First-principles data

- GaTe (gallium monotelluride) (P6₃mc, No. 186): PBE+D3(BJ) cell volume V (Z = 8) 479.2 Å³